First-principles data

1. Mg7O6(OH)2 [I4/mmm]: r2SCAN cell volume (Z = 2) 300.9 Å³
2. LaSc [Pmma]: PET-OMat-S (machine-learned potential) conventional cell volume 123.3 Å³, number of atoms in the cell 4
3. TaNb2Mo3 [P4/mmm]: r2SCAN unit cell volume (6 atoms) 99.92 Å³
4. In3P2 [Cm]: r2SCAN+rVV10 volume of the unit cell 1044 Å³, number of formula units Z 8, volume per atom 26.11 Å³
5. MnAuZn2 [I-4m2]: r2SCAN volume of the unit cell (8 atoms) 120.3 Å³
6. TaIrCuNi3 [R3m]: PBEsol volume of the conventional unit cell (hexagonal axes, Z = 3) 215.4 Å³, volume per atom 11.97 Å³
7. LaAu2Li2 [I4/mmm]: CHGNet 0.3.0 (machine-learned potential) (remark: doubtful: it relaxed to a cell whose proportions differ from the given one's by over 8%) volume of the conventional unit cell (Z = 2) 211.6 Å³
8. NbMoSSe3 [P3m1]: rVV10 unit cell volume (6 atoms) 128.2 Å³
9. GeSi3 [P-4m2]: r2SCAN unit-cell volume 83.27 Å³, number of formula units Z 1, volume per atom 20.82 Å³
10. Ba4Mg2Sb3As [Cm]: mBEEF unit cell volume (20 atoms) 743.9 Å³, volume per atom 37.20 Å³
11. CaGe [Cmcm]: HSE06 cell volume (Z = 4) 199.1 Å³, volume per atom 24.88 Å³
12. GePbCSn [P3m1]: MACE-MPA-0 (machine-learned potential) unit cell volume (Z = 2) 180.7 Å³